compound  space group  method  average DOS within approximately ±0.2 eV of the Fermi level [states/eV per atom]  avg. Fermi velocity v<sub>F</sub> [10⁵ m/s]
C<sub>2</sub>GeW  R3m, No. 160  PBEsol+SOC  0.334  3.858